Computed values

the cubic ZrO2 (111)/hexagonal Co (0001) interface was studied in r2SCAN+rVV10 (remark: this method missed its lab check), where its out-of-plane optical permittivity ε∞,⊥ of the film equals 5.34.
the rhombohedral Al2O3 (01-12)/cubic TaN (100) interface was studied in r2SCAN+rVV10 (remark: this method missed its lab check), where its out-of-plane optical permittivity ε∞,⊥ of the film equals 3.11.